DFT results

r2SCAN predicts that LiAg<sub>2</sub>VO<sub>4</sub> (Cc, no. 9) has an energy of formation of -1.67 eV/atom.
PBEsol gives YSc<sub>2</sub>GaN<sub>4</sub> (Pmmm, no. 47) an energy of formation of -1.48 eV/atom.
r2SCAN+rVV10 predicts that IrTaO<sub>5</sub> (P2/m, no. 10) has an energy of formation of -1.88 eV/atom.
r2SCAN+rVV10 gives Pb<sub>2</sub>U<sub>3</sub>Se<sub>8</sub> (C2/m, no. 12) an energy of formation of -1.17 eV/atom.
r2SCAN+rVV10 gives Rb<sub>2</sub>Cu<sub>2</sub>NpTe<sub>4</sub> (C2/m, no. 12) an energy of formation of -0.91 eV/atom.
r2SCAN predicts that Li<sub>2</sub>SrCu<sub>2</sub>N<sub>2</sub> (I4<sub>1</sub>/amd, no. 141) has an energy of formation of -0.45 eV/atom.
LDA gives In<sub>5</sub>GaAs<sub>6</sub> (P-4m2, no. 115) an energy of formation of -0.22 eV/atom.
r2SCAN+rVV10 predicts that Rb<sub>2</sub>Hg<sub>3</sub>Te<sub>2</sub> (C2/m, no. 12) has an energy of formation of -0.60 eV/atom.
r2SCAN gives SrY<sub>2</sub>Ir<sub>9</sub> (R-3m, no. 166) an energy of formation of -0.51 eV/atom.
SOGGA11 gives Sr<sub>4</sub>Cu<sub>4</sub>Sc<sub>3</sub>AlN<sub>4</sub> (I4mm, no. 107) (remark: doubtful: it includes the strain energy of another functional's geometry) an energy of formation of -0.33 eV/atom.
r2SCAN predicts that Sr<sub>2</sub>Mo<sub>2</sub>O<sub>5</sub> (Pbam, no. 55) has an energy of formation of -2.34 eV/atom.
r2SCAN gives Mg<sub>2</sub>Zn<sub>3</sub> (R-3m, no. 166) an energy of formation of -0.14 eV/atom.
PBEsol predicts that Mn<sub>2</sub>PtPd (P4/mmm, no. 123) (remark: not the ground state) has an energy of formation of -0.16 eV/atom.
r2SCAN gives TaRh<sub>2</sub>Cu (P4/mmm, no. 123) an energy of formation of -0.49 eV/atom.
vdW-DF-cx predicts that jeppeite (potassium hexatitanate) has an energy of formation of -3.06 eV/atom.
r2SCAN gives Ca2BiAsO6 (Cmc21) an energy of formation of -2.33 eV/atom.
r2SCAN+U+rVV10 gives SnVBr<sub>4</sub> (P2/m, no. 10) an energy of formation of -0.97 eV/atom.
r2SCAN+rVV10 predicts that LiTl3O2 (C2/m) has an energy of formation of -0.99 eV/atom.
r2SCAN gives KSrB<sub>3</sub>O<sub>6</sub> (C222<sub>1</sub>, no. 20) an energy of formation of -2.67 eV/atom.
HSE06+D3(BJ) predicts that AuGaSe2 (P1) (remark: doubtful: it includes the strain energy of another functional's geometry) has an energy of formation of -0.25 eV/atom.
r2SCAN gives BiPd<sub>2</sub>O<sub>4</sub> (P-1, no. 2) an energy of formation of -0.86 eV/atom.
HSE06 predicts that EuNi<sub>3</sub> (R-3m, no. 166) (remark: doubtful: the cells may be in different spin or electronic states, so their differences needn't come from the stated change) has an energy of formation of 0.00 eV/atom.
r2SCAN+rVV10 predicts that NiTi<sub>2</sub>Te<sub>4</sub> (P-3m1, no. 164) has an energy of formation of -0.65 eV/atom.
PBEsol gives Ni2CuIn4 (R-3m) an energy of formation of -0.04 eV/atom.
r2SCAN predicts that Y<sub>5</sub>SbS<sub>4</sub> (Immm, no. 71) has an energy of formation of -2.04 eV/atom.
HSE06 predicts that LiBe<sub>4</sub>In<sub>4</sub>Al<sub>5</sub>Si<sub>6</sub>N<sub>20</sub> (Pc, no. 7) has an energy of formation of -1.02 eV/atom.
r2SCAN predicts that Nd2RuOsP2O2 (P-4m2) has an energy of formation of -2.10 eV/atom.
PET-OMat-S (machine-learned potential) gives NiSi2 (C2/m) an energy of formation of -0.24 eV/atom. Measurements on NiSi2 (Fm-3m) find a formation enthalpy of -94.2 kJ/mol, or -0.325 eV/atom (298 K).
r2SCAN predicts that Ca2Bi2(AsO4)(PO4)2Cl (P1) has an energy of formation of -2.26 eV/atom.
r2SCAN gives Fe<sub>3</sub>Ge<sub>4</sub>Sb<sub>3</sub> (Im-3m, no. 229) an energy of formation of 0.22 eV/atom.
r2SCAN+U predicts that MnGeF<sub>6</sub> (Fm-3m, no. 225) has an energy of formation of -2.80 eV/atom.
r2SCAN predicts that ZnH<sub>2</sub>Se<sub>2</sub>O<sub>8</sub> (P2<sub>1</sub>/c, no. 14) has an energy of formation of -0.89 eV/atom.